First-principles data

r²SCAN with spin–orbit coupling run on UN2 (#225) (remark: The undoped crystal's own electrons and holes change the coefficient by 10 μV/K or more up to 10¹⁸ per cm³ at 600 K and up to 10²⁰ at 900 K, and the second set's often at heavier doping and lower temperature too. Those values hang on the gap, and on giving electrons and holes the same relaxation time. r2SCAN usually makes a gap too narrow. HSE06 gives these bands a gap of 1.35 eV) finished: thermopower S (undoped, T = 600 K) = 106 uV/K, thermopower S (undoped, T = 900 K) = 141 uV/K